Simulation summary

crystal, symmetry, method, remark, net moment [μB/formula unit]
sodium aluminum fluoride (NaAl2F7), Pmmn, r2SCAN+rVV10, -, 0.00
indium gallium titanium bromide (InGa2TiBr6), P-1, r2SCAN+U+rVV10, -, 0.00
lanthanum nickel boride (LaNiB), P4/nmm, DFT (r2SCAN), the magnetic order is undecided, 0.00
Tl4U3PuSe8, R-3m, r2SCAN+rVV10, -, 14.00
barium aluminum telluride (BaAl2Te4), P4/nbm, DFT (r2SCAN), -, 0.00
intermetallic ScNi2Pb, Fm-3m, DFT (r2SCAN), -, 0.00
Cu2NiWS6, P21, r2SCAN+rVV10, -, 0.00
yttrium scandium telluride (YScTe3), R-3, r2SCAN+rVV10, -, 0.00
yttrium bismuth magnesium selenide (YBiMgSe4), P2/m, r2SCAN+rVV10, -, 0.00
C2 Lu5 Na1 O4, Cmmm, DFT (r2SCAN), -, 0.00
Ge1 Mg2 Te4, Pnma, DFT (r2SCAN), -, 0.00
PdCrO2, R-3m, optB88-vdW, in its own antiferromagnetic order, 0.00
KMgP, P4/nmm, r2SCAN+rVV10, -, 0.00
Sm7ScMo6O30, R-3, r2SCAN+U, 4f moments left out, 0.00
intermetallic Li3In3Sn5, P-43m, r2SCAN+rVV10, -, 0.00
sodium lead fluoride (NaPbF3), R3c, DFT-PBEsol, -, 0.00